Simulation summary

compound, space group, functional, unit-cell volume (64 atoms) [Å³]
cubic Sr7PbO8 (strontium lead oxide), Fm-3m, rev-vdW-DF2, 1106